Simulation summary

Ca2NiF6 (space group P42/mnm) by r2SCAN+U → electron DOS mass m$_{de}$ 20 m_0, 300 K effective density of conduction-band states N$_C$ 2.2e+21 cm^-3, ΔE to next CB (same spin) 0.00 eV, opposite-spin CB edge relative to the overall CB minimum 0.63 eV, effective mass (holes) 34 m_0, hole DOS effective mass 17 m_0
Zn4Ta2O9 (space group P-3c1) by DFT-r2SCAN → electron DOS mass m$_{de}$ 0.56 m_0, 300 K effective density of conduction-band states N$_C$ 1.1e+19 cm^-3, energy of the next conduction band above the lowest one 0.24 eV, effective mass (holes) 1.7 m_0, hole DOS effective mass 2.7 m_0, valence band effective density of states N$_v$ at room temperature 1.1e+20 cm^-3
Ba2LuTaO6 (space group Fm-3m) by DFT-r2SCAN → electron DOS mass m$_{de}$ 2.4 m_0, 300 K effective density of conduction-band states N$_C$ 9.3e+19 cm^-3, energy of the next conduction band above the lowest one 0.00 eV, effective mass (holes) 1.7 m_0, hole DOS effective mass 5.4 m_0, valence band effective density of states N$_v$ at room temperature 3.2e+20 cm^-3
Cu$_3$YBa$_2$O$_6$F (space group Pmmm) by DFT-r2SCAN → electron DOS mass m$_{de}$ 1.3 m_0, 300 K effective density of conduction-band states N$_C$ 3.7e+19 cm^-3, ΔE to next CB (same spin) 0.02 eV, effective mass (holes) 0.68 m_0, hole DOS effective mass 2.8 m_0, valence band effective density of states N$_v$ at room temperature 1.2e+20 cm^-3